First-principles data

We ran DFT-r2SCAN on Zn2TeS (space group Cm) (remark: signs depend on the cell's orientation) and found that its linear electro-optic coefficient r11 is -2.76 pm/V, its linear electro-optic coefficient r23 is 2.25 pm/V, its linear electro-optic coefficient r42 is 2.20 pm/V, its linear electro-optic coefficient r53 is 1.54 pm/V, its linear electro-optic coefficient r31 is 1.49 pm/V and its linear electro-optic coefficient r51 is -1.18 pm/V.
When HfTiO4 (space group P1) is calculated with DFT-r2SCAN (remark: signs depend on the cell's orientation), the linear electro-optic coefficient r22 is 4.00 pm/V, the linear electro-optic coefficient r43 is 1.68 pm/V, the linear electro-optic coefficient r32 is 1.55 pm/V, the linear electro-optic coefficient r61 is 1.54 pm/V, the linear electro-optic coefficient r12 is 1.53 pm/V and the linear electro-optic coefficient r11 is 1.30 pm/V.
When Pb3ZrTi2O9 (space group Cm) is calculated with DFT-r2SCAN (remark: signs depend on the cell's orientation), the linear electro-optic coefficient r23 is 9.20 pm/V, the linear electro-optic coefficient r51 is -8.24 pm/V, the linear electro-optic coefficient r21 is 5.11 pm/V and the linear electro-optic coefficient r31 is -1.63 pm/V.
When RbCO2N5 (space group Cc) is calculated with DFT-r2SCAN (remark: signs depend on the cell's orientation), the linear electro-optic coefficient r53 is 0.79 pm/V, the linear electro-optic coefficient r62 is -0.61 pm/V, the linear electro-optic coefficient r33 is 0.47 pm/V and the linear electro-optic coefficient r13 is -0.24 pm/V.